DFT results

[r2SCAN+D4] orthorhombic MoO3 in C2221, No. 20: enthalpy of formation = -2.0 eV per atom [experiment: MoO3 (molybdite, Pnma): formation enthalpy = -745.2 kJ/mol (298 K)]
[r2SCAN+U] MnO2 in I4/m: enthalpy of formation = -1.8 eV per atom [experiment: MnO2 (pyrolusite, P42/mnm): formation enthalpy = -520 kJ/mol, or -1.796 eV/atom (298 K)]